DFT results

Q: What does r2SCAN meta-GGA give for strontium manganese copper phosphide (Sr3Mn2Cu2P4) (P-3m1, no. 164)?
A: The unit cell volume (Z = 1) is 229.7 Å³.

Task: estimate the DFT (PBEsol) result for ScInZnSe3 (Cmcm).
Answer: unit cell volume 560.8 Å³ and number of atoms in the cell 24

Q: What does r2SCAN meta-GGA give for Pd4Pt4Ag (I4/mmm)?
A: The unit cell volume (Z = 2) is 274.8 Å³.

Task: estimate the DFT (PBEsol) result for tungsten oxide (WO3) (P4/nmm, no. 129).
Answer: unit cell volume (8 atoms) 111.5 Å³

Q: What does r2SCAN meta-GGA give for lithium thallium molybdenum oxide (LiTlMoO4) (P6_3, no. 173)?
A: The unit cell volume (Z = 2) is 250.6 Å³.

Task: estimate the rigid-ion Morse (force field) result for SnGeSi2O8 (Imm2, no. 44).
Answer: unit cell volume 228.9 Å³, number of atoms in the cell 24 and volume per atom 9.538 Å³

Q: What does DFT (PBEsol) give for silver yttrium indium iodide (AgYIn2I6) (R3, no. 146)?
A: The unit cell volume (hexagonal axes, 30 atoms) is 1151 Å³.

Q: What does PET-OMat-S (machine-learned potential) give for Sc8C4Sb2AsP (Imm2)?
A: The unit cell volume is 547.9 Å³, the number of formula units Z is 2 and the volume per atom is 17.12 Å³.

Q: What does r2SCAN+rVV10 give for yttrium manganese ruthenium silicide (YMnRuSi2) (I-4m2, no. 119)?
A: The unit cell volume is 161.8 Å³, the number of formula units Z is 2 and the volume per atom is 16.18 Å³.

Task: estimate the r2SCAN meta-GGA result for the Hg-Pb compound HgPb2 (P-3m1, no. 164).
Answer: unit cell volume (Z = 1) 87.66 Å³

Q: What does HSE06 hybrid DFT give for B6NP5 (Pmm2, no. 25)?
A: The unit cell volume (12 atoms) is 126.4 Å³.

Task: estimate the HSE06 hybrid DFT result for aluminum oxide (Al2O3) (Cmc2_1, no. 36).
Answer: unit cell volume 263.8 Å³ and number of atoms in the cell 20

Q: What does PET-OMAD-S+D3(BJ) (machine-learned potential) give for magnesium mercury sulfide (MgHgS2) (R-3m, no. 166)?
A: The unit cell volume (hexagonal axes) is 271.7 Å³, the number of atoms in the cell is 12 and the volume per atom is 22.65 Å³.

Task: estimate the DFT (PBEsol) result for sodium lutetium telluride (NaLuTe2) (R-3m, no. 166).
Answer: unit cell volume (hexagonal axes, 12 atoms) 356.2 Å³

Task: estimate the DFT (PBEsol) result for the Y-Mo-Co compound Y2MoCo2 (Immm, no. 71).
Answer: unit cell volume 179.8 Å³ and number of atoms in the cell 10

Task: estimate the PET-OMAD-S+D3(BJ) (machine-learned potential) result for Ga7As6Sb (R3m, no. 160).
Answer: unit cell volume (hexagonal axes, 42 atoms) 954.9 Å³